| Crystal | Space group | System | Functional | Result |
|---|---|---|---|---|
| FeCoSi | P-62m | - | DFT-PBEsol | mean density of states in a window of roughly ±0.4 eV centred on EF 0.898 states/eV per atom; degree of spin polarisation around EF -49.64 %; largest atomic spin magnetic moment 2.209 μ_B |
| MoVS3Se | Pmm2 | neutral Cu interstitial, 24-atom cell | r2SCAN+D3(BJ) | mean density of states in a window of roughly ±0.4 eV centred on EF 0.413 states/eV per atom |
| copper(II) chromate (CuCrO4) | Cmcm, no. 63 | - | BEEF-vdW | mean density of states in a window of roughly ±0.4 eV centred on EF 0.394 states/eV per atom; degree of spin polarisation around EF -57.87 %; largest atomic spin magnetic moment 0.575 μ_B |
| Si3Nb4N7 | R-3m | at 6 GPa | DFT-PBEsol | mean density of states in a window of roughly ±0.4 eV centred on EF 0.386 states/eV per atom |
| Hf5CuSb3 | P63/mcm | Si substituting for Sb, 1 in 12 | hybrid DFT (HSE06) | mean density of states in a window of roughly ±0.4 eV centred on EF 0.445 states/eV per atom |
| ScZr2Zn3 | P4/mmm, no. 123 | neutral Zr vacancy, supercell size: 24 atoms | mBEEF | mean density of states in a window of roughly ±0.4 eV centred on EF 0.786 states/eV per atom |
| Ba3ScZr2O9 | P-3m1, no. 164 | Ca-for-Ba substitution (site 2 of 2), 1/6 substitution | rev-vdW-DF2 | mean density of states in a window of roughly ±0.4 eV centred on EF 0.656 states/eV per atom |
| V11Ru | Immm | - | SOGGA | mean density of states in a window of roughly ±0.4 eV centred on EF 1.343 states/eV per atom |
| Ti2SiAs3 | P-4m2, no. 115 | - | HSE12s | mean density of states in a window of roughly ±0.4 eV centred on EF 0.271 states/eV per atom |
| Ti3V3Mo2WCo3 | Imm2, no. 44 | - | r2SCAN+rVV10 | mean density of states in a window of roughly ±0.4 eV centred on EF 0.701 states/eV per atom; ΔE_mix vs. F-43m TiVMoCo and F-43m TiVWCo -0.217 meV per atom |
| La5SnTe4 | I4/m, no. 87 | Y-for-La substitution (next to 1 Sn and 5 Te), 1/15 substitution | optPBE-vdW | mean density of states in a window of roughly ±0.4 eV centred on EF 0.642 states/eV per atom |
| Nb3Mo3AgAl | R3, no. 146 | neutral Nb-on-Mo antisite defect, supercell size: 32 atoms | DFT-PBEsol | mean density of states in a window of roughly ±0.4 eV centred on EF 1.074 states/eV per atom |